Calculated properties

Formula; Space group; Theory; Result
Ag3CsK2Sb2; R-3m; r²SCAN-L; volume of the conventional unit cell (hexagonal axes, 24 atoms) 789.3 Å³
Ba2P2O7; C2/m; DFT-PBEsol; "volume of the conventional unit cell 362.3 Å³; number of atoms in the cell 22; volume per atom 16.47 Å³"
PdSe3Sn; C2/m; r²SCAN+rVV10; "volume of the conventional unit cell (20 atoms) 529.2 Å³; volume per atom 26.46 Å³"
Ga2Ge2O7; P21/c; r²SCAN+D3(BJ)-ATM; "volume of the conventional unit cell 260.7 Å³; number of formula units Z 2"
Ir3Ru3W2; P-3m1; DFT-r2SCAN; volume of the conventional unit cell (Z = 2) 227.5 Å³
STe2V2; P3m1; MACE-MPA-0 (machine-learned potential); volume of the conventional unit cell (5 atoms) 120.3 Å³
C2TiW2; Immm; DFT-r2SCAN; volume of the conventional unit cell (Z = 2) 117.3 Å³
Sc3Ni2Si3; Cmcm; DFT-PBE; "volume of the conventional unit cell 504.6 Å³; number of atoms in the cell 32"
Bi2O7Ru2; Fd-3m; DFT-r2SCAN; "volume of the conventional unit cell 1104 Å³; number of atoms in the cell 88; volume per atom 12.54 Å³"
Ag2BaF8; I422; DFT-PBEsol; "volume of the conventional unit cell 389.6 Å³; number of formula units Z 2; volume per atom 17.71 Å³"
AlB6InN8; Cm; PET-OMat-S (machine-learned potential); "volume of the conventional unit cell 266.2 Å³; number of atoms in the cell 32; volume per atom 8.318 Å³"
SrMg5Si2; Immm; DFT-r2SCAN; volume of the conventional unit cell (Z = 2) 366.4 Å³